Calculated properties

indium niobate in C2/m by r²SCAN -> formation energy per atom -2.47 eV per atom